First-principles data

crystal  symmetry  system  functional  result  measured
Mo2NbReTe8  No. 25  -  DFT-r2SCAN  hole mass in the heaviest direction 4.49 mₑ; holes' distance to the next band at their edge 0.45 eV; electrons' least distance to the next band, among the states near their edge 0.22 eV; holes' least distance to the next band, among the states near their edge 0.05 eV; mean electron mass within the layers in r2SCAN 1.48 mₑ  -
BNb2  No. 164  -  DFT-PBEsol  volume 14.4 Å³ per atom  -
cubic AsB  -  P = 2.5 GPa  HSE06@PBE  theoretical band gap 1.82 eV  AsB (cubic, F-43m) at ambient pressure: band gap = 1.81 eV
Al5Co  No. 10  -  DFT-r2SCAN  longitudinal speed of sound in a polycrystal 7.532 km/s; transverse speed of sound in a polycrystal 4.336 km/s; elastic Debye temperature 591.2 K  -
OsP4Si4  No. 1  -  DFT-r2SCAN  density 4.66 g/cm³; energy above competing phases -75 meV/atom; cohesive energy 4.86 eV/atom  -
Ra2LaI2Br5  P21/m  -  r2SCAN+rVV10  volume 36.4 Å³ per atom  -
zinc-blende AlAs  -  under uniaxial strain of -0.5% in the [001] direction  GW (G₀W₀@PBE)  theoretical band gap 1.97 eV  unstrained AlAs (zincblende, F-43m): band gap = 2.13 eV (300 K)
Ba2MgWS6  Fm-3m  -  DFT-HSE06  theoretical band gap 0.37 eV  -
GeSSe  No. 156  two-dimensional structure, thickness of 4 layers  DFT (LDA)  cleavage energy 0.20 J/m²  -
TiN (2 nm) with Cl at the Σ5(210) GBs  -  -  DFT-PBE  solution energy of copper 1.88 eV  -
double perovskite Ba2NiMoO6  Fm-3m  -  r2SCAN+U  density 6.64 g/cm³  -
Br3Rb  No. 140  -  DFT-r2SCAN  static dielectric constant 10.8  -
zinc-blende CdSe  F-43m  at 1.5 GPa  PET-OMat-S (machine-learned potential)  mean lattice thermal conductivity at 300 K 9.791 W/(m K); mean lattice thermal conductivity at 300 K with a single isotope of each element 10.16 W/(m K)  CdSe (P63mc) at ambient pressure: thermal conductivity = 0.063 W/(cm K) (300 K)
CoTeO4  I41md  -  r2SCAN+U  magnetic moment 0.00 μB per atom  -
K3RbS4Ti  No. 160  -  DFT-HSE06  theoretical least direct gap 3.72 eV; density 1.73 g/cm³; energy above competing phases 46 meV/atom  -
wurtzite CSi  -  +1% (10-10) biaxial strain, out-of-plane dimension fixed  DFT-PBE  energy relative to the unstrained cell 3.027 meV/atom; mean in-plane stress, positive in tension 5.407 GPa  -